CsRbBr2F2 in I4mm was studied in HSE06, where its lattice constant a equals 4.219 Å, its lattice constant c equals 20.13 Å, its density equals 3.858 g/cm³, its mean distance to the nearest neighbour equals 2.577 Å and its shortest distance between two atoms equals 2.348 Å.

Within r2SCAN, Mg6Pd5Sn in #71 is found to have an absorption of a small sphere in water (400 to 700 nm) of 25 μm²/μm³ and an absorption of a small sphere in water (700 to 1350 nm) of 3.2 μm²/μm³.